Simulation summary

compound	space group	method	work function [eV]
MoGa2(301) slab	Fddd, #70	r²SCAN+rVV10	4.4